Simulation summary

Formula	Symmetry	System	Theory	Remark	Result
BaPd(SO4)2	C2/m	holes	r2SCAN with spin–orbit coupling	The undoped crystal's own electrons and holes change the coefficient by 10 μV/K or more up to 10¹⁸ per cm³ at 900 K, and the second set's often at heavier doping and lower temperature too. Those values hang on the gap, and on giving electrons and holes the same relaxation time. r2SCAN usually makes a gap too narrow. HSE06 gives these bands a gap of 3.32 eV; The holes are so heavy that they may hop rather than move in bands, which the calculation assumes	Seebeck coefficient at 900 K (doping 1e+18 per cm³) 756 μV/K; Seebeck coefficient at 900 K (doping 1e+19 per cm³) 599 μV/K; Seebeck coefficient at 900 K (doping 1e+20 per cm³) 400 μV/K; Seebeck coefficient at 900 K (doping 1e+21 per cm³) 196 μV/K
monoclinic K₃Na₂LiTeO₆	Cc	holes	r2SCAN with spin–orbit coupling	The holes are so heavy that they may hop rather than move in bands, which the calculation assumes	Seebeck coefficient at 900 K (doping 1e+18 per cm³) 850 μV/K; Seebeck coefficient at 900 K (doping 1e+19 per cm³) 652 μV/K; Seebeck coefficient at 900 K (doping 1e+20 per cm³) 453 μV/K; Seebeck coefficient at 900 K (doping 1e+21 per cm³) 254 μV/K
monoclinic Cu₂CdSnTe₃Se	Cm	holes	r2SCAN with spin–orbit coupling	The undoped crystal's own electrons and holes change the coefficient by 10 μV/K or more up to 10¹⁹ per cm³ at 300 K, up to 10²⁰ at 600 K and up to 10²⁰ at 900 K, and the second set's often at heavier doping and lower temperature too. Those values, of which some even have their sign reversed, hang on the gap, and on giving electrons and holes the same relaxation time. r2SCAN usually makes a gap too narrow. HSE06 gives these bands a gap of 0.51 eV	Seebeck coefficient at 900 K (doping 1e+18 per cm³) -43 μV/K; Seebeck coefficient at 900 K (doping 1e+19 per cm³) -19 μV/K; Seebeck coefficient at 900 K (doping 1e+20 per cm³) 152 μV/K; Seebeck coefficient at 900 K (doping 1e+21 per cm³) 114 μV/K
orthorhombic KSr₄(BO₃)₃	Ama2	holes	r2SCAN with spin–orbit coupling	The holes are so heavy that they may hop rather than move in bands, which the calculation assumes	Seebeck coefficient at 900 K (doping 1e+18 per cm³) 780 μV/K; Seebeck coefficient at 900 K (doping 1e+19 per cm³) 582 μV/K; Seebeck coefficient at 900 K (doping 1e+20 per cm³) 383 μV/K; Seebeck coefficient at 900 K (doping 1e+21 per cm³) 181 μV/K
orthorhombic SrCaMgAsP	Cmc2₁	electrons	r2SCAN with spin–orbit coupling	-	Seebeck coefficient at 900 K (doping 1e+18 per cm³) -556 μV/K; Seebeck coefficient at 900 K (doping 1e+19 per cm³) -360 μV/K; Seebeck coefficient at 900 K (doping 1e+20 per cm³) -180 μV/K; Seebeck coefficient at 900 K (doping 1e+21 per cm³) -81 μV/K
rhombohedral Ag₃TiF₇	R3m	holes	r2SCAN with spin–orbit coupling	The holes are so heavy that they may hop rather than move in bands, which the calculation assumes	Seebeck coefficient at 900 K (doping 1e+18 per cm³) 917 μV/K; Seebeck coefficient at 900 K (doping 1e+19 per cm³) 720 μV/K; Seebeck coefficient at 900 K (doping 1e+20 per cm³) 522 μV/K; Seebeck coefficient at 900 K (doping 1e+21 per cm³) 322 μV/K
CuAu-I ordered In₀.₅Ga₀.₅As	P4̄m2	electrons	r2SCAN with spin–orbit coupling	The undoped crystal's own electrons and holes change the coefficient by 10 μV/K or more up to 10¹⁸ per cm³ at 900 K, and the second set's often at heavier doping and lower temperature too. Those values hang on the gap, and on giving electrons and holes the same relaxation time. r2SCAN usually makes a gap too narrow. HSE06 gives these bands a gap of 0.59 eV	Seebeck coefficient at 900 K (doping 1e+18 per cm³) -156 μV/K; Seebeck coefficient at 900 K (doping 1e+19 per cm³) -115 μV/K
GeRuS	Pmn21	electrons	HSE06 with spin–orbit coupling	-	Seebeck coefficient at 900 K (doping 1e+18 per cm³) -703 μV/K; Seebeck coefficient at 900 K (doping 1e+19 per cm³) -511 μV/K; Seebeck coefficient at 900 K (doping 1e+20 per cm³) -318 μV/K; Seebeck coefficient at 900 K (doping 1e+21 per cm³) -154 μV/K
2-manganese tetraphosphide	-	electrons	r2SCAN with spin–orbit coupling	The undoped crystal's own electrons and holes change the coefficient by 10 μV/K or more up to 10¹⁸ per cm³ at 600 K and up to 10¹⁹ at 900 K, and the second set's often at heavier doping and lower temperature too. Those values hang on the gap, and on giving electrons and holes the same relaxation time. r2SCAN usually makes a gap too narrow. HSE06 gives these bands a gap of 1.52 eV	Seebeck coefficient at 900 K (doping 1e+18 per cm³) -70 μV/K; Seebeck coefficient at 900 K (doping 1e+19 per cm³) -278 μV/K; Seebeck coefficient at 900 K (doping 1e+20 per cm³) -373 μV/K; Seebeck coefficient at 900 K (doping 1e+21 per cm³) -193 μV/K
rhombohedral ordered Ba₁.₅Sr₀.₅YSbO₆	R3	electrons	r2SCAN with spin–orbit coupling	-	Seebeck coefficient at 900 K (doping 1e+18 per cm³) -613 μV/K; Seebeck coefficient at 900 K (doping 1e+19 per cm³) -417 μV/K; Seebeck coefficient at 900 K (doping 1e+20 per cm³) -241 μV/K; Seebeck coefficient at 900 K (doping 1e+21 per cm³) -95 μV/K
triclinic In₂SiS₃	P1̄	holes	r2SCAN with spin–orbit coupling	The undoped crystal's own electrons and holes change the coefficient by 10 μV/K or more up to 10¹⁸ per cm³ at 900 K, and the second set's often at heavier doping and lower temperature too. Those values hang on the gap, and on giving electrons and holes the same relaxation time. r2SCAN usually makes a gap too narrow. HSE06 gives these bands a gap of 1.02 eV	Seebeck coefficient at 900 K (doping 1e+18 per cm³) 297 μV/K; Seebeck coefficient at 900 K (doping 1e+19 per cm³) 377 μV/K; Seebeck coefficient at 900 K (doping 1e+20 per cm³) 192 μV/K; Seebeck coefficient at 900 K (doping 1e+21 per cm³) 56 μV/K
lanthanum dititanate pyrochlore	-	holes	HSE06 with spin–orbit coupling	-	Seebeck coefficient at 900 K (doping 1e+18 per cm³) 804 μV/K; Seebeck coefficient at 900 K (doping 1e+19 per cm³) 605 μV/K; Seebeck coefficient at 900 K (doping 1e+20 per cm³) 408 μV/K; Seebeck coefficient at 900 K (doping 1e+21 per cm³) 213 μV/K
Hg2ZnTe3	Cc	holes	HSE06 with spin–orbit coupling	-	Seebeck coefficient at 900 K (doping 1e+18 per cm³) -61 μV/K; Seebeck coefficient at 900 K (doping 1e+19 per cm³) 343 μV/K; Seebeck coefficient at 900 K (doping 1e+20 per cm³) 204 μV/K; Seebeck coefficient at 900 K (doping 1e+21 per cm³) 75 μV/K
triclinic Ba₂ZnB₆O₁₂	P1̄	electrons	r2SCAN with spin–orbit coupling	-	Seebeck coefficient at 900 K (doping 1e+18 per cm³) -578 μV/K; Seebeck coefficient at 900 K (doping 1e+19 per cm³) -380 μV/K; Seebeck coefficient at 900 K (doping 1e+20 per cm³) -190 μV/K; Seebeck coefficient at 900 K (doping 1e+21 per cm³) -40 μV/K
orthorhombic ordered BaTe₀.₂Se₀.₈	Immm	electrons	HSE06 with spin–orbit coupling	-	Seebeck coefficient at 900 K (doping 1e+18 per cm³) -636 μV/K; Seebeck coefficient at 900 K (doping 1e+19 per cm³) -438 μV/K; Seebeck coefficient at 900 K (doping 1e+20 per cm³) -246 μV/K; Seebeck coefficient at 900 K (doping 1e+21 per cm³) -88 μV/K
InMoO4F	C2/m	electrons	r2SCAN with spin–orbit coupling	-	Seebeck coefficient at 900 K (doping 1e+18 per cm³) -776 μV/K; Seebeck coefficient at 900 K (doping 1e+19 per cm³) -578 μV/K; Seebeck coefficient at 900 K (doping 1e+20 per cm³) -379 μV/K; Seebeck coefficient at 900 K (doping 1e+21 per cm³) -177 μV/K
NaScGe2O6	C2/c	electrons	r2SCAN with spin–orbit coupling	-	Seebeck coefficient at 900 K (doping 1e+18 per cm³) -548 μV/K; Seebeck coefficient at 900 K (doping 1e+19 per cm³) -352 μV/K; Seebeck coefficient at 900 K (doping 1e+20 per cm³) -168 μV/K
orthorhombic MgZnSnO₄	Imma	holes	r2SCAN with spin–orbit coupling	-	Seebeck coefficient at 900 K (doping 1e+18 per cm³) 881 μV/K; Seebeck coefficient at 900 K (doping 1e+19 per cm³) 683 μV/K; Seebeck coefficient at 900 K (doping 1e+20 per cm³) 485 μV/K; Seebeck coefficient at 900 K (doping 1e+21 per cm³) 290 μV/K
monoclinic Y₄TiO₄Se₄	C2/m	holes	r2SCAN with spin–orbit coupling	The undoped crystal's own electrons and holes change the coefficient by 10 μV/K or more up to 10¹⁸ per cm³ at 600 K and up to 10²⁰ at 900 K, and the second set's often at heavier doping and lower temperature too. Those values, of which some even have their sign reversed, hang on the gap, and on giving electrons and holes the same relaxation time. r2SCAN usually makes a gap too narrow. HSE06 gives these bands a gap of 1.18 eV	Seebeck coefficient at 900 K (doping 1e+18 per cm³) -122 μV/K; Seebeck coefficient at 900 K (doping 1e+19 per cm³) 107 μV/K; Seebeck coefficient at 900 K (doping 1e+20 per cm³) 356 μV/K; Seebeck coefficient at 900 K (doping 1e+21 per cm³) 182 μV/K
hexagonal SmMgIn	P6̄2m	electrons	HSE06 hybrid DFT	-	Seebeck coefficient at 900 K (doping 1e+18 per cm³) -21 μV/K; Seebeck coefficient at 900 K (doping 1e+19 per cm³) -21 μV/K; Seebeck coefficient at 900 K (doping 1e+20 per cm³) -24 μV/K; Seebeck coefficient at 900 K (doping 1e+21 per cm³) -40 μV/K
monoclinic LaYO₂Se	P2₁/m	holes	r2SCAN with spin–orbit coupling	-	Seebeck coefficient at 900 K (doping 1e+18 per cm³) 683 μV/K; Seebeck coefficient at 900 K (doping 1e+19 per cm³) 485 μV/K; Seebeck coefficient at 900 K (doping 1e+20 per cm³) 289 μV/K; Seebeck coefficient at 900 K (doping 1e+21 per cm³) 114 μV/K
lanthanum zirconate pyrochlore	-	electrons	r2SCAN with spin–orbit coupling	-	Seebeck coefficient at 900 K (doping 1e+18 per cm³) -762 μV/K; Seebeck coefficient at 900 K (doping 1e+19 per cm³) -564 μV/K; Seebeck coefficient at 900 K (doping 1e+20 per cm³) -369 μV/K; Seebeck coefficient at 900 K (doping 1e+21 per cm³) -190 μV/K
rhombohedral zirconium monochloride (ZrCl)	R3̄m	holes	r2SCAN with spin–orbit coupling	The undoped crystal's own electrons and holes change the coefficient by 10 μV/K or more up to 10²⁰ per cm³ at 300 K, up to 10²⁰ at 600 K and up to 10²¹ at 900 K, and the second set's often at heavier doping and lower temperature too. Those values, of which some even have their sign reversed, hang on the overlap, and on giving electrons and holes the same relaxation time. r2SCAN can close a real gap. HSE06 gives these bands no gap	Seebeck coefficient at 900 K (doping 1e+18 per cm³) -47 μV/K; Seebeck coefficient at 900 K (doping 1e+19 per cm³) -46 μV/K; Seebeck coefficient at 900 K (doping 1e+20 per cm³) -40 μV/K; Seebeck coefficient at 900 K (doping 1e+21 per cm³) 20 μV/K
antiperovskite Sc₃AlC	-	holes	HSE06 with spin–orbit coupling	-	Seebeck coefficient at 900 K (doping 1e+18 per cm³) -26 μV/K; Seebeck coefficient at 900 K (doping 1e+19 per cm³) -25 μV/K; Seebeck coefficient at 900 K (doping 1e+20 per cm³) -13 μV/K; Seebeck coefficient at 900 K (doping 1e+21 per cm³) 80 μV/K